Simulation summary

r2SCAN+U+rVV10 run on TlCoSbCl₆ (space group #149) finished: energy above hull (E_hull) = 60 meV/atom, crystal density = 3.78 g/cc, ΔE_f with SOC = -0.987 eV atom⁻¹
r2SCAN+rVV10 run on Lu₂CBr₂ (space group #164) finished: average electron effective mass = 0.47 mₑ